Simulation summary

Calculations on ScAlB2N4 (Pm) with PBEsol yield a unit cell volume of 67.98 Å³ and a number of formula units Z of 1.
Calculations on hexagonal BiBaK (P-62m) with AM05 yield a unit cell volume of 378.3 Å³, a number of formula units Z of 3 and a volume per atom of 42.04 Å³.
With r2SCAN, we obtain for Ti2WRu4Co (C2/m) a unit cell volume (16 atoms) of 224.7 Å³ and a volume per atom of 14.04 Å³.
Calculations on Ni2CuAl (I-4m2) with r2SCAN yield a unit cell volume (8 atoms) of 90.41 Å³.
With MACE-MPA-0 (machine-learned potential), we obtain for rhombohedral Cs6OI4 (R-3c) a unit cell volume (hexagonal axes, 66 atoms) of 3401 Å³.
With r2SCAN, we obtain for rhombohedral Al2Zn2SrGe2 (R-3m) a unit cell volume (hexagonal axes, Z = 3) of 422.5 Å³ and a volume per atom of 20.12 Å³.
With PBEsol, we obtain for rhombohedral Ga3InPSb3 (R3m) a unit cell volume (hexagonal axes) of 663.7 Å³, a number of formula units Z of 3 and a volume per atom of 27.65 Å³.
With r2SCAN, we obtain for monoclinic Ga2Ba6O (P2_1/c) a unit cell volume of 694.8 Å³ and a number of atoms in the cell of 18.